Task: estimate the r2SCAN+rVV10 with HSE06 band edges result for F on Se's site in Mg4ZnSe5 (R3m) (site 3a at 0 0 0.75, in the growth that favours it most).
Answer: formation energy with Fermi level at valence band top (charge +1) -0.27 eV and formation energy with Fermi level at valence band top (charge -1) 4.81 eV

Task: estimate the r2SCAN+rVV10 with HSE06 band edges result for Se on S's site in Ta2Sb2S7 (Imm2) (site 4d at 0 0.31 0.18, in the growth that favours it most).
Answer: formation energy with Fermi level at valence band top (charge +2) 0.43 eV, formation energy with Fermi level at valence band top (charge +1) 0.24 eV and formation energy with Fermi level at valence band top (charge 0) 0.15 eV